Computed values

We ran r2SCAN meta-GGA on Co2NiCu (P4mm) and found that its reflectance (450 nm) is 60 %, its reflectance (550 nm) is 62 %, its reflectance (633 nm) is 69 % and its reflectance (650 nm) is 71 %.
When Sc2AlSbS6 (R-3) is calculated with r2SCAN+rVV10, the net moment is 0.00 μB/atom.
When KIn(BF4)2 (P-3) is calculated with HSE06 hybrid DFT, the computed band gap is 5.93 eV.
When hole transport in Tl2Au2P2Se6 (C2/m) is calculated with HSE06 + SOC, the Seebeck coefficient at 900 K (doping 1e+18 per cm³) is 694 μV/K, the Seebeck coefficient at 900 K (doping 1e+19 per cm³) is 497 μV/K, the Seebeck coefficient at 900 K (doping 1e+20 per cm³) is 300 μV/K and the Seebeck coefficient at 900 K (doping 1e+21 per cm³) is 114 μV/K.
We ran r2SCAN + SOC on n-type conduction in barium metasilicate (BaSiO3) (R-3m) and found that its Seebeck coefficient at 300 K (doping 1e+18 per cm³) is -390 μV/K, its Seebeck coefficient at 300 K (doping 1e+19 per cm³) is -200 μV/K and its Seebeck coefficient at 300 K (doping 1e+20 per cm³) is -64 μV/K.
We ran r2SCAN + SOC on n-type conduction in Sr2Cu2ZrS5 (C2/m) (remark: The undoped crystal's own electrons and holes change the coefficient by 10 μV/K or more up to 10¹⁹ per cm³ at 600 K and up to 10²⁰ at 900 K, and the second set's often at heavier doping and lower temperature too. Those values hang on the gap, and on giving electrons and holes the same relaxation time. r2SCAN usually makes a gap too narrow. HSE06 gives these bands a gap of 0.91 eV) and found that its Seebeck coefficient at 300 K (doping 1e+18 per cm³) is -450 μV/K, its Seebeck coefficient at 300 K (doping 1e+19 per cm³) is -263 μV/K, its Seebeck coefficient at 300 K (doping 1e+20 per cm³) is -111 μV/K and its Seebeck coefficient at 300 K (doping 1e+21 per cm³) is -35 μV/K.
When AgGaTeS (Cc) is calculated with r2SCAN+rVV10 and r2SCAN, the elastic constant (C46) is -2.4 GPa.
We ran r2SCAN+U on Li2GeVO5 (P4/nmm) and found that its bulk modulus is 104 GPa.